Computed values

Compound & Symmetry & System & Method & Remark & Result \\
\hline
Sr2Sb & I4/mmm & - & r²SCAN+rVV10 & - & mean Bader basin volume (Sr) 23.8 Å³; mean Bader basin volume (Sb) 59.3 Å³ \\
Ag2HgSiSe4 & I-42m & neutral Ag vacancy, Ag-rich & r²SCAN+rVV10 & - & formation energy 0.23 eV \\
ordered Cd0.5Hg0.5Se & Pmn21 & - & DFT (r2SCAN) & - & lowest optical phonon at the zone centre (negative if imaginary) 17.60 cm⁻¹; mean lattice thermal conductivity at 300 K 0.863 W/(m K); mean lattice thermal conductivity at 300 K with a single isotope of each element 0.866 W/(m K) \\
IrSi & P21/c & - & DFT (r2SCAN) & metallic, and in good metals electrons carry most of the heat & bulk over shear modulus 2.13; longitudinal sound speed 5.24 km/s; transverse sound speed 2.82 km/s; mean sound speed 3.15 km/s; Debye temperature 390 K; minimum lattice thermal conductivity 1.1 W/(m K) \\